Simulation summary

Q: What does r²SCAN give for calcium gold silicide (Ca4Au3Si) (Pmm2)?
A: The average volume of calcium atoms by Bader partitioning is 14.8 Å3, the average volume of gold atoms by Bader partitioning is 35.8 Å3 and the average volume of silicon atoms by Bader partitioning is 33.1 Å3.

Task: estimate the r2SCAN+rVV10 result for C16H15BrN2O2 (P21).
Answer: average volume of carbon atoms by Bader partitioning 9.8 Å3, average volume of hydrogen atoms by Bader partitioning 5.9 Å3, average volume of oxygen atoms by Bader partitioning 14.7 Å3, average volume of nitrogen atoms by Bader partitioning 14.6 Å3 and average volume of bromine atoms by Bader partitioning 33.9 Å3